Computed values

Task: estimate the r2SCAN+U+rVV10 result for Mn3O4 [I41/amd].
Answer: unit cell volume 313.3 Å³ and number of formula units Z 4

Q: What does r2SCAN+rVV10 give for InCa2N [Cmcm, orthorhombic]?
A: The volume of the unit cell is 346.6 Å³ and the number of formula units Z is 4.

Q: What does PBE+D3 give for CdCa2Ge [Fmmm, orthorhombic]?
A: The unit cell volume (Z = 8) is 793.6 Å³.

Task: estimate the HSE06+D3 result for D019 yttrium trialuminide.
Answer: cell volume 148.5 Å³ and number of formula units Z 2

Task: estimate the PET-OMat-S (machine-learned potential) result for SnPbTe2 [Pmmm, orthorhombic].
Answer: volume of the conventional unit cell 410.4 Å³, number of atoms in the cell 12 and volume per atom 34.20 Å³

Task: estimate the rVV10 result for alpha-stannous oxide [P4/nmm, tetragonal].
Answer: unit-cell volume (4 atoms) 74.92 Å³

Q: What does r2SCAN give for ottemannite tin sesquisulfide?
A: The unit cell volume (Z = 4) is 497.8 Å³.

Q: What does MACE-MPA-0 (machine-learned potential) give for Cu6SiGe [Pmm2, orthorhombic]?
A: The cell volume is 99.39 Å³ and the number of atoms in the cell is 8.

Q: What does TPSS give for A15 PtNb3?
A: The volume of the conventional unit cell is 139.6 Å³ and the number of atoms in the cell is 8.

Q: What does HSE06 give for Sn2CaBaO6 [R32, rhombohedral]?
A: The conventional cell volume (hexagonal axes) is 400.6 Å³, the number of formula units Z is 3 and the volume per atom is 13.35 Å³.

Q: What does PBEsol give for Fe2ZrSr3O9 [P4/mmm, tetragonal]?
A: The unit-cell volume is 181.1 Å³ and the number of atoms in the cell is 15.

Task: estimate the LDA result for Pb2NbSnO6 [P4/mmm].
Answer: unit cell volume (10 atoms) 133.7 Å³